{"compound": "PtNi3", "space_group": "R-3m", "method": "PBEsol+DMFT", "electronic specific heat coefficient [mJ/(mol K²)]": 63.88}
{"compound": "LaTaNbIr2", "space_group": "F222", "method": "PBEsol+DMFT", "electronic specific heat coefficient [mJ/(mol K²)]": 8.120}
{"compound": "Ta2V3C4", "space_group": "C2/m", "method": "r2SCAN meta-GGA", "distance to the convex hull [meV per atom]": 88, "energy of cohesion [eV atom⁻¹]": 7.30, "D(E_F) [per eV per atom]": 0.41, "unenhanced Sommerfeld coefficient γ [mJ/(mol K²)]": 8.64, "density ρ [g/cc]": 9.76, "E_form (SOC) [eV atom⁻¹]": -0.594}
{"compound": "InAu4Ba5", "space_group": "P4/mmm, no. 123", "method": "r2SCAN meta-GGA", "distance to the convex hull [meV per atom]": 36, "energy of cohesion [eV atom⁻¹]": 3.34, "D(E_F) [per eV per atom]": 0.79, "unenhanced Sommerfeld coefficient γ [mJ/(mol K²)]": 18.6, "density ρ [g/cc]": 7.99, "E_form (SOC) [eV atom⁻¹]": -0.698}
{"compound": "amorphous Co69Nb17Si14", "method": "r2SCAN meta-GGA", "remark": "a learned potential made the glass", "phonon entropy at room temperature [k_B per atom]": 3.43, "energy of zero-point motion [meV per atom]": 38.8}
{"compound": "Al3AuSm", "space_group": "I4mm, no. 107", "system": "temperature: melting, phases: both", "method": "ab initio molecular dynamics (r2SCAN, at a learned potential's melting point)", "AIMD enthalpy change on melting [kJ/mol]": 157.5, "ΔV_fus/V_solid [%]": 6.9, "ρ_liq at the calculated T_m (AIMD) [g/cc]": 6.31, "electronic DOS at E_F of the melt from ab initio molecular dynamics at the calculated melting temperature [per eV and atom]": 0.48, "volume of the solid at the calculated melting point from ab initio molecular dynamics [Å³ per atom]": 21.08}
{"compound": "LiAlSi4O10", "space_group": "P2/c", "method": "r2SCAN meta-GGA", "vibrational entropy at 50 K [J/(mol K)]": 19, "vibrational entropy at 100 K [J/(mol K)]": 59, "vibrational entropy at 200 K [J/(mol K)]": 149, "vibrational entropy at 298 K [J/(mol K)]": 234, "vibrational entropy at 600 K [J/(mol K)]": 440, "vibrational entropy at 1000 K [J/(mol K)]": 622, "expt.": "LiAlSi4O10 (petalite): standard entropy = 233.2 J/(mol K) (298.15 K)"}
{"compound": "V4Mo5", "space_group": "C2/m", "method": "r2SCAN meta-GGA", "distance to the convex hull [meV per atom]": 0.0, "energy of cohesion [eV atom⁻¹]": 5.34, "D(E_F) [per eV per atom]": 0.57, "unenhanced Sommerfeld coefficient γ [mJ/(mol K²)]": 12.06, "density ρ [g/cc]": 8.70}
{"compound": "zinc-blende ZnS", "space_group": "F-43m, no. 216", "method": "first-order quasi-harmonic phonons in HSE06 (with r2SCAN's k-mesh correction)", "average linear thermal expansion coefficient at room temperature (HSE06) [ppm/K]": 7.2, "mean linear thermal expansion coefficient from 300 to 1000 K calculated with HSE06 [ppm/K]": 8.1, "average Grüneisen parameter at room temperature (HSE06)": 0.85, "thermal pressure coefficient γ_V at room temperature calculated with HSE06 [MPa/K]": 1.59, "HSE06 bulk modulus (Reuss average) at room temperature [GPa]": 72.8, "constant-pressure heat capacity C_p at room temperature (HSE06) [J/(mol K)]": 45.4, "expt.": "linear thermal expansion coefficient = 7 10⁻⁶/K (300 K, multispectral grade), Grüneisen parameter = -0.14 (zincblende, low-temperature limit, from thermal expansion), bulk modulus = 77.1 GPa (sphalerite, 298 K, adiabatic, from single-crystal constants), heat capacity = 45.19 J/(mol K) (sphalerite, 298.15 K)"}
{"compound": "FeScAs2O8", "space_group": "I-4m2, no. 119", "method": "r2SCAN+U", "vibrational entropy at 50 K [J/(mol K)]": 10, "vibrational entropy at 100 K [J/(mol K)]": 48, "vibrational entropy at 200 K [J/(mol K)]": 140, "vibrational entropy at 298 K [J/(mol K)]": 218, "vibrational entropy at 600 K [J/(mol K)]": 391, "vibrational entropy at 1000 K [J/(mol K)]": 534}
{"compound": "Al5Cu2Ni2Ru", "space_group": "Amm2, no. 38", "method": "PBEsol+DMFT", "electronic specific heat coefficient [mJ/(mol K²)]": 7.26}
{"compound": "RhLaSi", "space_group": "P2_13, no. 198", "method": "PBEsol+DMFT", "electronic specific heat coefficient [mJ/(mol K²)]": 2.205}
{"compound": "IrV2Ti8", "space_group": "C2/m, no. 12", "method": "r2SCAN meta-GGA", "distance to the convex hull [meV per atom]": 13, "energy of cohesion [eV atom⁻¹]": 5.14, "D(E_F) [per eV per atom]": 0.78, "unenhanced Sommerfeld coefficient γ [mJ/(mol K²)]": 20.1, "density ρ [g/cc]": 6.30, "E_form (SOC) [eV atom⁻¹]": -0.232}
{"compound": "Ag2TlRb2Br7", "space_group": "I4/mmm, no. 139", "method": "r2SCAN+rVV10", "distance to the convex hull [meV per atom]": 34, "energy of cohesion [eV atom⁻¹]": 2.74, "D(E_F) [per eV per atom]": 0.18, "unenhanced Sommerfeld coefficient γ [mJ/(mol K²)]": 5.0, "density ρ [g/cc]": 5.01, "E_form (SOC) [eV atom⁻¹]": -0.994}
{"compound": "CdCa2P2", "space_group": "Cmc2_1, no. 36", "method": "r2SCAN meta-GGA", "molar heat capacity at constant volume at 50 K [J/(mol K)]": 31.5, "molar heat capacity at constant volume at 100 K [J/(mol K)]": 73.5, "molar heat capacity at constant volume at 200 K [J/(mol K)]": 107.0, "molar heat capacity at constant volume at 298 K [J/(mol K)]": 116.0, "molar heat capacity at constant volume at 600 K [J/(mol K)]": 122.5, "molar heat capacity at constant volume at 1000 K [J/(mol K)]": 124.0}
{"compound": "ZrScAsP", "space_group": "P4/mmm, no. 123", "method": "r2SCAN meta-GGA", "distance to the convex hull [meV per atom]": 39, "energy of cohesion [eV atom⁻¹]": 5.53, "D(E_F) [per eV per atom]": 0.34, "unenhanced Sommerfeld coefficient γ [mJ/(mol K²)]": 3.20, "density ρ [g/cc]": 5.18}